DFT results

With r2SCAN, we obtain for CrTiLaB6 [Imm2] a cell volume of 184.5 Å³ and a number of atoms in the cell of 18.

With r2SCAN, we obtain for CaMgFeH6 [F-43m] a cell volume V (Z = 4) of 298.8 Å³ and a volume per atom of 8.299 Å³.

With r²SCAN+rVV10, we obtain for CeWO3N [Cc] a unit-cell volume of 331.7 Å³, a number of atoms in the cell of 24 and a volume per atom of 13.82 Å³.

Calculations on Zr2HfY [Cmmm] with optB86b-vdW yield a cell volume of 191.3 Å³ and a number of atoms in the cell of 8.